Computed values

Within r2SCAN meta-GGA, ScInAlN3 in P3m1 (+0.75% uniaxial strain along [11-20]) is found to have a hole mass (harmonic mean over directions) of 0.831 m_e, an energy relative to the unstrained cell of 0.620 meV/atom and a uniaxial stress, positive in tension of 2.433 GPa.

Within HSE06 hybrid DFT, LiAgF$_4$ (lithium silver fluoride) in C2/c is found to have a theoretical least direct gap of 3.83 eV, a density of 4.12 g/cm³ and an energy above competing phases of -56 meV/atom.